compound & space group & functional & result \\
\hline
CuCrP2Se6 & C2 & r2SCAN+rVV10 & unit cell volume (20 atoms) 443.4 Å³ \\
ZnCdSSe & #156 & PBEsol+U & unit cell volume 93.02 Å³; number of formula units Z 1 \\
Sn$_{2}$HfCdAu$_{2}$ & #160 & PBE & unit cell volume (hexagonal axes) 425.0 Å³; number of atoms in the cell 18 \\
Au$_{2}$CuAg$_{2}$ & #107 & r2SCAN & unit cell volume 162.2 Å³; number of formula units Z 2 \\